Computed values

With r2SCAN+U, we obtain for BaCuO2 (space group #12) a net moment of 0.00 μB/formula unit.
Calculations on Li14Cu2O9 (space group #147) with HSE12s (remark: another spin order may be lower) yield a net moment of 2.0 μB/formula unit.
Calculations on RbVMoCl6 (space group #156) with HSE06 yield a net moment of 0.00 μB/formula unit.
Calculations on NaGdTiO4 (space group #57) with r2SCAN+U yield a net moment of 0.00 μB/formula unit.